[PBEsol+SOC] Hf2TiN in Immm: electrical resistivity along the a axis at 300 K = 18 μΩ·cm, b-axis resistivity at 300 K = 44 μΩ·cm, electrical resistivity along the c axis at 300 K = 38 μΩ·cm
[DFT-r2SCAN] RbCaPbF7 in Cmcm: mean atoms-in-molecules (AIM) charge on Rb = 0.93 e, mean atoms-in-molecules (AIM) charge on Ca = 1.70 e, mean atoms-in-molecules (AIM) charge on Pb = 2.53 e, mean atoms-in-molecules (AIM) charge on F = -0.74 e
[r2SCAN+SOC] RbBeI3 in C2/m (remark: doubtful: it includes the strain energy of another functional's geometry): formation energy = -1.24 eV per atom
[r2SCAN+D3(BJ)] Sr2Ir3AgGa4 in P-4m2, neutral oxygen at an interstitial site, supercell size: 30 atoms: DOS near E_F (about ±0.4 eV) = 0.414 states/eV per atom
[r2SCAN+rVV10] HgPtTe in F-43m: atomic volume = 23.0 Å³ per atom
[DFT-r2SCAN] interface between largely disordered Zr3Cr and HfSiO4, with 7 O/nm² at the interface (remark: a learned potential made the glass): work function of the separated electrode = 3.314 eV
[rVV10] C6HBr2N3O6 in C2 (remark: without LO-TO splitting): top zone-centre optical mode = 3133 1/cm
[DFT-PBEsol] ScPtPdIn in F-43m: min. optical phonon freq. at Γ (imag. as negative) = 84.41 1/cm
[r2SCAN+SOC] ordered SbTe0.5S2.5 in Cmcm, holes (remark: The undoped crystal's own electrons and holes change the coefficient by 10 μV/K or more up to 10¹⁹ per cm³ at 600 K and up to 10²⁰ at 900 K, and the second set's often at heavier doping and lower temperature too. Those values, of which some even have their sign reversed, hang on the gap, and on giving electrons and holes the same relaxation time. r2SCAN usually makes a gap too narrow): maximum power factor divided by relaxation time at 300 K = 21 ×10¹⁰ W/(m K² s), maximum power factor divided by relaxation time at 600 K = 35 ×10¹⁰ W/(m K² s), maximum power factor divided by relaxation time at 900 K = 46 ×10¹⁰ W/(m K² s)
[PET-OMat-S (machine-learned potential)] ordered Sn0.5Ge0.5S0.25Te0.75 in R3m: min. optical phonon freq. at Γ (imag. as negative) = 34.61 1/cm, average κ_L at 300 K = 1.006 W/(m·K), in-plane (⊥ c) lattice thermal conductivity at 300 K = 1.183 W/(m·K), phonon thermal conductivity along the c-axis at 300 K = 0.650 W/(m·K), lattice thermal conductivity (κ_xx + κ_yy + κ_zz)/3 at 300 K with one isotope per element = 1.011 W/(m·K)
[r2SCAN+U] LaW9O28 in P6mm: D(E_F) = 0.13 per eV per atom
[DFT-r2SCAN] Ca2H3Cl in P-3m1: shear modulus G = 31 GPa, Young's modulus of elasticity = 76 GPa
[a dielectric-dependent hybrid+SOC] Pb0.5Ba0.5TiO3/LaSc0.75Al0.25O3 heterojunction, (001) orientation, at the in-plane lattice constant of LaSc0.75Al0.25O3: band offset VBM(first layer) − VBM(second layer) = 0.835 eV, calculated band gap of the first layer = 2.583 eV, calculated band gap of the second layer = 6.285 eV
[r2SCAN+SOC] LiZnPO4 in Pna21, electrons: thermopower S with 1e+18 carriers/cm³ at 900 K = -557 uV/K, thermopower S with 1e+19 carriers/cm³ at 900 K = -360 uV/K, thermopower S with 1e+20 carriers/cm³ at 900 K = -175 uV/K
[a dielectric-dependent hybrid+SOC] β-Ga1.25Al0.75O3/β-Ga1.5Al0.5O3 heterojunction, (010) orientation, at the in-plane lattice constant of β-Ga1.5Al0.5O3 (remark: this method failed a lab check: barrier for holes): band offset VBM(first layer) − VBM(second layer) = -0.037 eV
[r2SCAN shifted to the HSE06 gap] CuTiF6 in P-1: refractive index nearly perpendicular to (100) at a wavelength of 589 nm = 1.56, refractive index at 589 nm at 12° to the c axis = 1.58, principal refractive index at 589 nm (38° from b) = 1.61
[DFT-HSE06] Li8PtO6 in R-3, (0001) surface, ending in 3 Li over 3 O, from the bulk band edges: valence band maximum below the vacuum level = 4.04 eV
[r2SCAN+U] Ba4Mn3O10 in Cmce: a-axis electron effective mass = 10 mₑ, c-axis electron effective mass = 16 mₑ
[r2SCAN+rVV10] Ga2GeCl8 in C2/m: hull distance = 14 meV per atom, cohesive energy (E_coh) = 3.12 eV per atom, ρ = 2.78 g cm⁻³
[DFT-r2SCAN] Ba2Pd4InGe3 in P-4m2: shear modulus G = 21.9 GPa, Young's modulus of elasticity = 60.1 GPa, Poisson ratio (ν) = 0.37, ρ = 7.86 g cm⁻³, bulk modulus (K) = 79.6 GPa, universal anisotropy index A^U = 1.2
[r2SCAN+rVV10] Au (111) (Fm-3m)/CdSe (111)A (F-43m) interface, fit 4: shortest interfacial contact distance = 2.49 Å, interface dipole = -0.0172 eV
[DFT-r2SCAN] Zr6O2N in Pnnm: color coordinate L* = 75, colour parameter a* = 0.00, b* (CIELAB color) = 2, C* = 2
[DFT-r2SCAN] BiMgTaO5 in P21/c: density of states effective mass for electrons = 2.0 mₑ, effective density of states in the conduction band at 300 K = 7.2e+19 cm^-3, gap to the next-higher conduction band = 0.25 eV, hole effective mass = 2.9 mₑ, valence-band density-of-states effective mass = 6.1 mₑ, effective density of states in the valence band at 300 K = 3.8e+20 cm^-3
[DFT-r2SCAN] LiBaAgSiO4 in I-4: net magnetic moment μ = 0.00 μ_B/atom
[DFT-r2SCAN] Zr2Ni4Al3 in Cmce: calculated band gap = 0.00 eV
[r2SCAN+rVV10] MgCr2Te4 in Fd-3m: onset of opposite-spin states below the top of the valence band = 0.16 eV, width of the fully spin-polarized energy window above the CBM = 0.57 eV
[DFT-r2SCAN] Ba2PtIn2 in C2/m: bulk modulus B = 33 GPa
[r2SCAN+U] Cs2LiCr3F12 in R-3m: magnetic polarization J = 0.39 T
[r2SCAN+rVV10 with HSE06 band edges] Fm-3m BaSe(100) on P63/mmc WSe2(0001): band offset VBM(film) − VBM(substrate) = -0.00895 eV, band offset CBM(film) − CBM(substrate) = 1.24 eV
[HISS] Mn2Fe4Al3In3 in I4/mmm: net magnetic moment μ = 1.63 μ_B/atom
[r2SCAN+SOC] SrCaMgP2 in Cmc21: intrinsic Seebeck coefficient at 900 K with DOS scattering = -585 uV/K
[PBEsol+SOC] Cu3Au-type TaIr3: superconducting critical temperature T_c at μ* = 0.10 = 0.00 K, superconducting critical temperature T_c at μ* = 0.16 = 0.00 K